Computed values

Q: What does PBEsol+DMFT give for tetragonal Ba2NbS2Se2 (I4/mmm, No. 139)?
A: The Sommerfeld constant is 15.099 mJ/(mol K²).